We ran r2SCAN on GdAu (space group Pm-3m) and found that its TDDFT absorption depth at 30.4 nm is 14.9 nm, its TDDFT absorption depth at 58.4 nm is 15.4 nm, its TD-DFT reflectivity R at λ = 30.4 nm is 1.29 % and its TD-DFT reflectivity R at λ = 58.4 nm is 2.3 %.
When UIr2Ge2 (space group No. 129) is calculated with r2SCAN, the TDDFT absorption depth at 30.4 nm is 18.2 nm, the TDDFT absorption depth at 58.4 nm is 9.2 nm, the TD-DFT reflectivity R at λ = 30.4 nm is 1.07 % and the TD-DFT reflectivity R at λ = 58.4 nm is 11.3 %.